| formula | space group | system | experiment | theory | result |
|---|---|---|---|---|---|
| Y$_3$Zn$_2$CdIn$_6$ | C2/m | +2% uniaxial deformation along [010] | - | HSE06 | softest optical mode frequency at q = 0 (negative if unstable) 45.21 cm-1 |
| TaRuCo | P6$_3$/mmc | +3% uniaxial deformation along [0001] | - | r2SCAN | softest optical mode frequency at q = 0 (negative if unstable) 92.93 cm-1 |
| digallium pentatelluride | I4/m | +0.75% uniaxial deformation along [100] | - | LDA | softest optical mode frequency at q = 0 (negative if unstable) 61.83 cm-1 |
| monoclinic barium carbonate | - | 12 GPa | BaCO3 (witherite, Pnma) at ambient pressure: refractive index = 1.6 (powder, pigment, direction-averaged) | PBEsol | softest optical mode frequency at q = 0 (negative if unstable) 107.2 cm-1; average high-frequency dielectric constant 3.592; isotropically averaged refractive index n(λ → ∞) 1.895 |
| Cu2ZnPbS4 | I-42m | - | - | r2SCAN | softest optical mode frequency at q = 0 (negative if unstable) 69.80 cm-1; lattice contribution to the c-axis thermal conductivity at room temperature 5.894 W m-1 K-1 |
| Sc$_2$In$_2$BN$_5$ | R3m | - | - | PBEsol | softest optical mode frequency at q = 0 (negative if unstable) -553.3 cm-1; average high-frequency dielectric constant 10.47; isotropically averaged refractive index n(λ → ∞) 3.236 |
| FrCs$_4$HBr$_4$ | I4/m | - | - | PET-MAD-S 1.6 (machine-learned potential) | softest optical mode frequency at q = 0 (negative if unstable) -33.58 cm-1 |
| Mg$_3$Co$_2$Cu | Cmmm | - | - | PBEsol | softest optical mode frequency at q = 0 (negative if unstable) 71.07 cm-1 |